First-principles data

r2SCAN+rVV10 gives YMnInSe3 (P21/m) (at 300 K) a median free path (heat carriers) of 4.3 nm, a median speed (heat carriers) of 1.4 km/s and a median lifetime (heat carriers) of 4.6 ps.
r2SCAN meta-GGA gives DyK3F6 (P-3m1) a shear modulus of 25 GPa and a Young's modulus of 63 GPa.
r2SCAN+rVV10 with HSE06 band edges gives a S dopant on a Cl site in Be2Te7Cl6 (Pnnm) (site 8h at 0.14 0.15 0.15, in equilibrium with the phases into which the crystal would decompose) a formation energy with Fermi level in mid gap of 0.66 eV.
r2SCAN+rVV10 with HSE06 band edges gives tetragonal CdGeAs2(110) deposited on hexagonal WS2(0001) a valence offset (film less substrate) of 0.30 eV and a conduction offset (film less substrate) of -0.75 eV.